crystal  symmetry  method  remark  result
Bi4Ni2O9  P21/c  r2SCAN  -  total spin moment 0.00 μB per formula unit
Zr6Cu16Al7  Fm-3m  r2SCAN  -  magnetic moment per formula unit 0.00 μB
Pt₈IrFe₂  C2/m  r2SCAN  -  total magnetic moment 9.2 μB per formula unit
TaV₂ZrN₄  P2/m  HSE06  another spin order may be lower  magnetic moment per formula unit 3.26 μB
mercury indium sulfide thiospinel  -  r2SCAN  -  magnetic moment 0.00 μB/formula unit
In₃Pr₂Ca  P4/mmm  r2SCAN  4f moments left out  magnetic moment 0.00 μB per formula unit
Ti₂La₃N₅  I4/mmm  r2SCAN  -  magnetic moment per formula unit 0.00 μB
Co₃LaH  R3m  r2SCAN  the magnetic order is undecided  net magnetic moment 0.00 μB/formula unit
CoRu  Pm3̄m  vdW-DF  another spin order may be lower  total spin moment 1.57 μB/formula unit
GaAlFe₂La₄C₂  I4/mmm  r2SCAN  another spin order may be lower  magnetic moment 2.73 μB/formula unit
CrEuO₂  P4/mmm  HSE06  -  net magnetisation per formula unit 0.00 Bohr magnetons
Gd₂RbAsS₂  P3̄m1  PBE  -  net magnetic moment 0.00 μB per formula unit
Fe3Ni  Pm-3n  TM  -  magnetic moment per formula unit 8.54 μB
Fe₃As  P6₃/mmc  r2SCAN  -  magnetic moment 8.17 μB per formula unit
In₃CuAs₂Se₂  P4̄m2  r2SCAN  -  magnetic moment 0.00 μB/formula unit
SnFe₄La₂Ge₃  Amm2  PBEsol  -  net magnetisation per formula unit 0.00 Bohr magnetons
Ca₂O  R3̄m  r2SCAN  -  magnetic moment 0.00 μB per formula unit
RhInP  F-43m  r2SCAN  -  net magnetic moment 0.00 μB per formula unit
Mn₄PdPt  R3̄m  RPBE  not the ground state  total spin moment 17.13 μB per formula unit
Bi₅Tl₃Sr₂  Cmmm  r2SCAN  -  total spin moment per formula unit 0.00 μB
strontium lutetium oxide  Pnma  r2SCANh  -  total spin moment per formula unit 0.00 μB
Cd₈PdV₃  P4/mmm  optB88-vdW  not the ground state  total spin moment 8.87 μB/formula unit
Sn₃CoCsO₈  Cm  r2SCAN  another spin order may be lower  total spin moment 4.00 μB/formula unit
Au₄Cr  I4/m  HISS  not the ground state  total spin moment per formula unit 4.45 μB
orthorhombic dicobalt silicide  -  PBEsol  -  total spin moment 0.40 μB per formula unit
RuCoF₆  R3̄  r2SCAN+U  -  magnetic moment 0.00 μB/formula unit
CuCs₃O₃  R3  PBE  -  total magnetic moment 2.00 μB/formula unit
Mo₂YN₅  C2  r2SCAN  -  magnetic moment 0.00 μB per formula unit
SnAlPO₆  P312  HSEsol  -  magnetic moment per formula unit 0.00 μB
Al₄Se₃S  P6₃mc  r2SCAN+rVV10  -  magnetic moment 0.00 μB/formula unit
V₂MgLuO₆  P1  r2SCAN+U  -  total magnetic moment per formula unit 3.0 μB
MnK₂Cl₄Br₂  I4/mmm  RS-DDH  another spin order may be lower  net magnetic moment 3.00 μB per formula unit